First-principles data

r2SCAN+rVV10 run on POF (space group P21) finished: vibrational free energy at 50 K = 76 meV/atom, vibrational free energy at 100 K = 73 meV/atom, vibrational free energy at 200 K = 60 meV/atom, vibrational free energy at 298 K = 40 meV/atom, vibrational free energy at 600 K = -53 meV/atom, vibrational free energy at 1000 K = -230 meV/atom
r2SCAN+U run on copper cobalt chromium oxide CuCoCrO4 (space group P4_122) finished: vibrational free energy at 50 K = 75 meV/atom, vibrational free energy at 100 K = 74 meV/atom, vibrational free energy at 200 K = 68 meV/atom, vibrational free energy at 298 K = 55 meV/atom, vibrational free energy at 600 K = -19 meV/atom, vibrational free energy at 1000 K = -171 meV/atom
DFT (r2SCAN) run on CaSO4 (space group P6422) finished: vibrational free energy at 50 K = 91 meV/atom, vibrational free energy at 100 K = 89 meV/atom, vibrational free energy at 200 K = 80 meV/atom, vibrational free energy at 298 K = 64 meV/atom, vibrational free energy at 600 K = -15 meV/atom, vibrational free energy at 1000 K = -171 meV/atom
DFT (r2SCAN) run on ZnSeO3 (space group P21/c) finished: vibrational free energy at 50 K = 64 meV/atom, vibrational free energy at 100 K = 62 meV/atom, vibrational free energy at 200 K = 50 meV/atom, vibrational free energy at 298 K = 30 meV/atom, vibrational free energy at 600 K = -67 meV/atom, vibrational free energy at 1000 K = -250 meV/atom
DFT (r2SCAN) run on CsCl-type RhAl finished: vibrational free energy at 50 K = 44 meV/atom, vibrational free energy at 100 K = 43 meV/atom, vibrational free energy at 200 K = 31 meV/atom, vibrational free energy at 298 K = 10 meV/atom, vibrational free energy at 600 K = -95 meV/atom, vibrational free energy at 1000 K = -293 meV/atom
DFT (r2SCAN) run on Cs2KMn(CN)6 (space group P2_1/c) finished: vibrational free energy at 50 K = 86 meV/atom, vibrational free energy at 100 K = 81 meV/atom, vibrational free energy at 200 K = 63 meV/atom, vibrational free energy at 298 K = 37 meV/atom, vibrational free energy at 600 K = -79 meV/atom, vibrational free energy at 1000 K = -285 meV/atom
DFT (r2SCAN) run on Cu2AlSe2S (space group Cc) finished: vibrational free energy at 50 K = 35 meV/atom, vibrational free energy at 100 K = 32 meV/atom, vibrational free energy at 200 K = 13 meV/atom, vibrational free energy at 298 K = -15 meV/atom, vibrational free energy at 600 K = -144 meV/atom, vibrational free energy at 1000 K = -374 meV/atom
DFT (r2SCAN) run on magnesium niobium oxide Mg3Nb2O8 (space group C2/m) finished: vibrational free energy at 50 K = 73 meV/atom, vibrational free energy at 100 K = 72 meV/atom, vibrational free energy at 200 K = 65 meV/atom, vibrational free energy at 298 K = 52 meV/atom, vibrational free energy at 600 K = -26 meV/atom, vibrational free energy at 1000 K = -183 meV/atom
DFT (r2SCAN) run on RbIn3Cr2O8(OH)6 (space group R-3m) finished: vibrational free energy at 50 K = 124 meV/atom, vibrational free energy at 100 K = 122 meV/atom, vibrational free energy at 200 K = 112 meV/atom, vibrational free energy at 298 K = 96 meV/atom, vibrational free energy at 600 K = 16 meV/atom, vibrational free energy at 1000 K = -140 meV/atom
r2SCAN+rVV10 run on mercury tungsten oxide Hg2WO4 (space group C2/c) finished: vibrational free energy at 50 K = 56 meV/atom, vibrational free energy at 100 K = 51 meV/atom, vibrational free energy at 200 K = 34 meV/atom, vibrational free energy at 298 K = 8 meV/atom, vibrational free energy at 600 K = -109 meV/atom, vibrational free energy at 1000 K = -320 meV/atom
DFT (r2SCAN) run on IrSb2 (space group P21/c) finished: vibrational free energy at 50 K = 28 meV/atom, vibrational free energy at 100 K = 24 meV/atom, vibrational free energy at 200 K = 4 meV/atom, vibrational free energy at 298 K = -27 meV/atom, vibrational free energy at 600 K = -166 meV/atom, vibrational free energy at 1000 K = -410 meV/atom
DFT (r2SCAN) run on sillimanite (Al2SiO5) (space group Pnma) finished: vibrational free energy at 50 K = 98 meV/atom, vibrational free energy at 100 K = 97 meV/atom, vibrational free energy at 200 K = 93 meV/atom, vibrational free energy at 298 K = 83 meV/atom, vibrational free energy at 600 K = 24 meV/atom, vibrational free energy at 1000 K = -105 meV/atom